LaPu2I6 (space group C2/m, No. 12) was studied in r2SCAN+rVV10, where its μ_0M_s equals 0.40 T and its spin polarization at E_F equals 86 %.
Within r2SCAN shifted to the HSE06 gap, RbH (space group Pm-3m) is found to have a direct absorption edge (α = 10 μm⁻¹) of 4.44 eV, an absorption coefficient at 589 nm from direct transitions of 0.00 per μm and a theoretical maximum power conversion efficiency of a 0.5 μm thick solar cell from direct absorption of 0.0 %.
Sc2RhGa8 (space group P4/mmm, No. 123) was studied in DFT (r2SCAN), where its shear modulus μ equals 46.9 GPa, its Young's modulus E equals 121 GPa, its Poisson coefficient equals 0.29, its theoretical density equals 6.74 g/cm3, its hydrostatic bulk modulus equals 94.7 GPa and its Ranganathan–Ostoja-Starzewski anisotropy index equals 0.23.
KHI2 (space group I4/mcm) (+3% biaxial strain in the (001) plane, other dimensions held) was studied in hybrid DFT (HSE06), where its softest optical mode frequency at q = 0 (negative if unstable) equals 21.99 1/cm.
ZrSeTe (space group I212121, No. 24) (uniaxial strain ε = +1% along [010]) was studied in evGW0@r2SCAN, where its calculated E_g^dir equals 2.748 eV and its 50th-percentile optical transition energy equals 5.144 eV.
Within r2SCAN+DMFT at 600 K with a fixed double counting, LiFe2Ni3Sb3 (space group Imm2, No. 44) (double counting: fixed, bands: r2scan, kelvin: 600) is found to have a DMFT magnetic-ion character of the band-edge states (lesser of the two edge values, 0 if there is no gap or a broad band defines it) of 0.00 % and a site-averaged persistent magnetic moment μ_Fe in DMFT of 2.58 μ_B.
Within DFT (r2SCAN), Sr2CaLaIr (space group P4/mmm, No. 123) is found to have an electric field gradient V_zz at Sr of -8.68 ×10²¹ V/m², a Sr-site field-gradient asymmetry parameter of 0.07, a Sr NQCC (absolute value) of 64.0 MHz, a frequency of the uppermost Sr NQR line of 10.7 MHz, an electric field gradient V_zz at Ca of 0.65 ×10²¹ V/m² and a Ca-site field-gradient asymmetry parameter of 0.00.
ZrP2Se6 (space group R3, No. 146) was studied in hybrid DFT (HSE06), where its optical dielectric constant equals 6.94, its optical refractive index equals 2.63, its birefringence δ equals 0.510, its below-bandgap Fresnel reflectance equals 0.202 and its optical polarizability equals 38.8 Å³ per formula unit.
Ca2Zn4InAl3 (space group P-4m2, No. 115) was studied in DFT (r2SCAN), where its shortest Zn–Al bond length equals 2.48 Å, its shortest Zn–In bond length equals 2.69 Å and its shortest Ca–Al bond length equals 3.25 Å.
Within DFT (r2SCAN), the (110) surface of TaBeZn (space group Imma) is found to have a WF of 4.0 eV.
Within DFT (r2SCAN), Yb3Os2O10 (space group C2/m) is found to have a net spin moment of 0.0 μ_B/atom.
cubic NiAl(110)/tetragonal SnO2(100) was studied in r2SCAN+rVV10, where its closest atomic contact across the interface equals 1.80 Å and its potential step due to the interface dipole equals -0.95 eV.